* Ga5 In1 N6 (space group R3): GFN1-xTB (tight binding) unit cell volume (hexagonal axes, 36 atoms) 488.0 Å³, volume per atom 13.56 Å³
* Al4 As6 Ga3 P1 (space group Cm): MACE-MPA-0 (machine-learned potential) unit cell volume (28 atoms) 647.0 Å³
* Co1 Ge3 K1 O8 (space group C2): PBE+U volume of the conventional unit cell (52 atoms) 872.6 Å³
* Al2 B3 Sb5 (space group I-4m2): PBE cell volume V 456.3 Å³, number of atoms in the cell 20
* S2 Ta3 (space group Aem2): r2SCAN+rVV10 conventional cell volume (Z = 8) 724.8 Å³
* As1 O6 Sb1 Sr1 (space group P312): r2SCAN conventional cell volume (Z = 1) 121.6 Å³
* As1 Cs2 H4 P1 (space group Imm2): PBEsol cell volume V (16 atoms) 343.1 Å³
* In2O3 (indium oxide) (space group C2/m): MACE-MPA-0 (machine-learned potential) unit-cell volume (30 atoms) 382.3 Å³, volume per atom 12.74 Å³
* Ag1 F5 Ga1 Li1 (space group C2/c): r2SCAN volume of the unit cell (32 atoms) 403.2 Å³, volume per atom 12.60 Å³
* TaNiB (space group Cmcm): r2SCAN+rVV10 volume of the conventional unit cell (Z = 4) 130.8 Å³
* Co1 Ni3 Si4 (space group Pm): PBE unit cell volume 97.61 Å³, number of formula units Z 1
* EuAmZrTiO6 (space group F-43m): r2SCAN+U cell volume 521.2 Å³, number of formula units Z 4
* RaAg2Tl (space group Pmma): r2SCAN unit cell volume 233.2 Å³, number of atoms in the cell 8
* ordered PbSe0.8Te0.2 (space group Immm): PBEsol cell volume V 588.2 Å³, number of atoms in the cell 20
* Ni4Si3Ge (space group Pm): PET-OMat-S (machine-learned potential) unit cell volume (8 atoms) 99.96 Å³, volume per atom 12.49 Å³
* Ag1 Cu2 Ru1 (space group P3m1): r2SCAN unit cell volume (4 atoms) 54.37 Å³, volume per atom 13.59 Å³
* ZrPtSn (space group F-43m): WC volume of the unit cell (12 atoms) 254.7 Å³
* CoAgSi2 (space group Pmn21): r2SCAN volume of the unit cell 119.1 Å³, number of atoms in the cell 8
* Cd4 Ni3 (space group I4/mmm): r2SCAN unit cell volume 219.3 Å³, number of atoms in the cell 14, volume per atom 15.67 Å³
* Ba1 O3 Sn2 (space group Pnn2): r2SCAN conventional cell volume (24 atoms) 513.6 Å³
* Nb6 Pt1 W1 (space group I4/mmm): MACE-MPA-0 (machine-learned potential) cell volume 280.6 Å³, number of atoms in the cell 16
* rhombohedral molybdenum disulfide: rev-vdW-DF2 unit cell volume (hexagonal axes, 9 atoms) 162.4 Å³
* Rb2KGaF6 (space group Fm-3m): LDA conventional cell volume 632.0 Å³, number of formula units Z 4
* fangite (Tl3AsS4): HSEsol conventional cell volume (32 atoms) 870.1 Å³
* As1 S2 Se1 Tl3 (space group Cm): PBEsol unit cell volume 367.7 Å³, number of atoms in the cell 14
* Li3YAs2 (space group P-3m1): r2SCAN cell volume (6 atoms) 104.7 Å³
* Cr1 S2 Tl1 (space group R3m): PBE unit-cell volume (hexagonal axes, 12 atoms) 264.6 Å³
* Cu1 La1 Ni4 (space group P-6m2): r2SCAN conventional cell volume 85.30 Å³, number of atoms in the cell 6
* Cu3 Ge2 Sr1 (space group C2/m): PBEsol conventional cell volume 413.6 Å³, number of atoms in the cell 24
* Ag1 Br5 Cl1 Cs2 Pb1 (space group I4mm): PBEsol cell volume V 672.2 Å³, number of atoms in the cell 20, volume per atom 33.61 Å³
* As2 K3 S8 Sm1 (space group C2/c): PBE0 unit cell volume (56 atoms) 1627 Å³
* 6H-zinc sulfide: rVV10 unit cell volume (12 atoms) 244.1 Å³